Simulation summary

formula  space group  method  result
alluaudite-type NaMnFe<sub>2</sub>(PO<sub>4</sub>)<sub>3</sub>  -  r²SCAN+U shifted to the HSE06 gap  calculated onset above band gap 0.15 eV; onset of direct absorption at 10 per μm 2.88 eV; direct absorption at 589 nm 0.00 per μm; efficiency of an ideal solar cell 0.5 μm thick by direct absorption 6.5 %
Na<sub>3</sub>TcN<sub>3</sub>  P2<sub>1</sub>/c  r²SCAN shifted to the HSE06 gap  calculated onset above band gap 0.26 eV; onset of direct absorption at 10 per μm 3.26 eV; direct absorption at 589 nm 0.00 per μm; efficiency of an ideal solar cell 0.5 μm thick by direct absorption 5.9 %
AgMnH<sub>2</sub>Cl<sub>8</sub>  C2/m  r²SCAN+U+rVV10 shifted to the HSE06 gap  calculated onset above band gap 0.00 eV; onset of direct absorption at 10 per μm 1.60 eV; efficiency of an ideal solar cell 0.5 μm thick by direct absorption 30.4 %
Tl<sub>2</sub>SrNpBr<sub>8</sub>  P2/m  r²SCAN+rVV10 shifted to the HSE06 gap  calculated onset above band gap 0.14 eV; onset of direct absorption at 10 per μm 4.79 eV; direct absorption at 589 nm 0.44 per μm; efficiency of an ideal solar cell 0.5 μm thick by direct absorption 17.4 %
C<sub>16</sub>H<sub>12</sub>Mn<sub>3</sub>N<sub>2</sub>O<sub>16</sub>  P-1  r²SCAN+rVV10 shifted to the HSE06 gap  calculated onset above band gap 0.02 eV; onset of direct absorption at 10 per μm 5.08 eV; direct absorption at 589 nm 0.00 per μm; efficiency of an ideal solar cell 0.5 μm thick by direct absorption 8.3 %
La2ThSe5  Pnma  r²SCAN+rVV10 shifted to the HSE06 gap  calculated onset above band gap 0.61 eV; onset of direct absorption at 10 per μm 2.99 eV; direct absorption at 589 nm 0.59 per μm; efficiency of an ideal solar cell 0.5 μm thick by direct absorption 13.9 %
AsI3F6  P-1  r²SCAN+rVV10 shifted to the HSE06 gap  calculated onset above band gap 0.09 eV; direct absorption at 589 nm 0.00 per μm; efficiency of an ideal solar cell 0.5 μm thick by direct absorption 13.5 %
Fe<sub>9</sub>O<sub>10</sub>  P-1  r²SCAN+U shifted to the HSE06 gap  calculated onset above band gap 0.10 eV; onset of direct absorption at 10 per μm 1.87 eV; direct absorption at 589 nm 13 per μm; efficiency of an ideal solar cell 0.5 μm thick by direct absorption 24.2 %